Simulation summary

SrLa2Mn6Ge6 [I4/mmm]; r2SCAN; convex hull distance ΔE_hull: 4 meV per atom; E_coh per atom: 4.09 eV/atom; density of states at the Fermi energy: 0.44 per eV per atom; band-structure Sommerfeld coefficient γ_band: 15.5 mJ/(mol K²); volumetric mass density: 6.29 g/cm3
Ag₂HgGeTe₂Se₂ [Fmm2, no. 42]; r2SCAN+rVV10; convex hull distance ΔE_hull: 43 meV per atom; E_coh per atom: 2.83 eV/atom; density of states at the Fermi energy: 0.013 per eV per atom; band-structure Sommerfeld coefficient γ_band: 0.24 mJ/(mol K²); volumetric mass density: 6.49 g/cm3; heat of formation with spin-orbit effects included: -0.141 eV/atom